Tl4IrO4 in C2/m by DFT (PBEsol) → cell volume (Z = 2) 353.4 Å³
HgGa2Se4 in P-42m by DFT (PBEsol) → cell volume 177.8 Å³, number of formula units Z 1
La6RhIn2 in P-62m by r2SCAN meta-GGA → cell volume (Z = 1) 287.6 Å³
GeNb2GaSb2 in P-4m2 by r2SCAN-L → cell volume (Z = 1) 115.6 Å³
CdBe2Te3 in Cmc21 by r2SCAN meta-GGA → cell volume 628.3 Å³, number of formula units Z 4
BaPdAgCd in R3m by HSE06 hybrid DFT → cell volume (hexagonal axes) 330.6 Å³, number of atoms in the cell 12
alpha-nitrogen (N) by PET-OMat-S+D3(BJ) (machine-learned potential) → cell volume (8 atoms) 165.7 Å³, volume per atom 20.72 Å³
RuAu3 in Pm-3m by DFT (PBEsol) → cell volume 64.42 Å³, number of formula units Z 1
MoSbAs in Cmc21 by PET-MAD-S 1.6 (machine-learned potential) → cell volume 235.1 Å³, number of formula units Z 4
wurtzite AlN in P63mc by r2SCANh → cell volume 41.36 Å³, number of formula units Z 2
Mg2NiNb2O8 in C2/c by r2SCAN+U → cell volume (Z = 4) 568.4 Å³, volume per atom 10.93 Å³
Pt5Ge in C2/m by r2SCAN meta-GGA → cell volume 367.9 Å³, number of atoms in the cell 24
diamond cubic silicon by SCC-DFTB (tight binding) → cell volume 162.7 Å³, number of atoms in the cell 8
ZrTi3Si4 in Pm by PET-OMat-S (machine-learned potential) → cell volume (8 atoms) 125.6 Å³
Pt7Cu in Fm-3m by r2SCAN meta-GGA → cell volume (Z = 4) 476.8 Å³
YSc2AlN4 in R3m by PET-MAD-S 1.6 (machine-learned potential) → cell volume (hexagonal axes, Z = 3) 271.7 Å³, volume per atom 11.32 Å³
BaSrTi2O6 in Fm-3m by DFT (PBE) → cell volume 507.9 Å³, number of atoms in the cell 40
LuAlO3 in P63/mmc by r2SCAN meta-GGA → cell volume 113.4 Å³, number of atoms in the cell 10
MgCdSe2 in P-6m2 by DFT (PBEsol) → cell volume 103.2 Å³, number of formula units Z 1
Pt2Au3Ag2 in C2/m by DFT (PBEsol) → cell volume (14 atoms) 227.5 Å³, volume per atom 16.25 Å³
Hg3CdS2Se2 in R-3m by DFT (PBEsol) → cell volume (hexagonal axes) 516.5 Å³, number of formula units Z 3
TiNi2Pt2 in C2/m by r2SCAN+rVV10 → cell volume 132.3 Å³, number of atoms in the cell 10
TiPt3SSe7 in P3m1 by PBE+D3(BJ) → cell volume (12 atoms) 241.5 Å³
CrMoSi4C6 in P3m1 by r2SCAN meta-GGA → cell volume 131.3 Å³, number of formula units Z 1, volume per atom 10.94 Å³
Mg2BeH6 in P-1 by r2SCAN meta-GGA → cell volume (18 atoms) 170.5 Å³
MnInGaO4 in R3m by r2SCAN+U+rVV10 → cell volume (hexagonal axes) 251.4 Å³, number of formula units Z 3, volume per atom 11.97 Å³
Na4CdSi2Se6 in C2 by r2SCAN meta-GGA → cell volume 626.3 Å³, number of formula units Z 2
Ag2HgSiSe4 in Pmn21 by HSE06 hybrid DFT → cell volume 416.2 Å³, number of formula units Z 2
Cu2NiGeO4 in C2/m by HSE06 hybrid DFT → cell volume 174.2 Å³, number of formula units Z 2
Na4MoO5 in P21/c by r2SCAN meta-GGA → cell volume 472.0 Å³, number of formula units Z 4
Er4BSe3 in Cmmm by r2SCAN meta-GGA → cell volume 353.9 Å³, number of formula units Z 2, volume per atom 22.12 Å³
tetragonal strontium molybdate by DFT (PBEsol) → cell volume 345.9 Å³, number of formula units Z 4